Sn2P2O7 (P-1, triclinic) / r2SCAN+rVV10 / 2p orbital population per O atom (occupied states): 5.0 / DOS-weighted average of E − E_VBM over occupied O 2p states: -4.25 eV
Ni2CuBi4 (Cmcm, orthorhombic) / r2SCAN+rVV10 / 6p orbital population per Bi atom (occupied states): 3.2 / occupied Bi 6p band center relative to the Fermi level: -3.26 eV
Ca3ZnGa2 (Cmmm, orthorhombic) / r²SCAN / 3d orbital population per Zn atom (occupied states): 10 / occupied Zn 3d band center relative to the Fermi level: -7.18 eV / 4s orbital population per Ga atom (occupied states): 1.6 / occupied Ga 4s band center relative to the Fermi level: -5.79 eV / 4p orbital population per Ga atom (occupied states): 2.9 / occupied Ga 4p band center relative to the Fermi level: -1.38 eV
La2MgPd4Ge3 (P-4m2, tetragonal) / r²SCAN / 5d orbital population per La atom (occupied states): 2.1 / occupied La 5d band center relative to the Fermi level: -2.35 eV / 4f orbital population per La atom (occupied states): 0.2 / occupied La 4f band center relative to the Fermi level: -1.94 eV / 4d orbital population per Pd atom (occupied states): 9.3 / occupied Pd 4d band center relative to the Fermi level: -3.52 eV